Simulation summary

At the r²SCAN+U level, Ce2ThBr10 (I4/mmm) shows a calculated Eg (direct) of 1.91 eV.

At the r²SCAN+rVV10 level, Rb5Pd2Cl9 (I4/mmm) shows a density of 3.42 g/cm³, an E_hull (compound itself excluded from the hull) of 12 meV/atom and an atomization energy per atom of 3.29 eV/atom.

At the DFT-PBEsol level, wurtzite InSb (P63mc) (-1% biaxial strain in the (0001) plane) shows a minimum optical phonon frequency ω_min at the Γ point (imaginary modes negative) of 27.04 1/cm.

According to WC, Sc4InN5 (R-3m) (-2% biaxial strain in the (0001) plane) (remark: doubtful: the gap is so narrow that the bands may be inverted) has a harmonic mean of the directional hole effective masses of 0.378 m_0.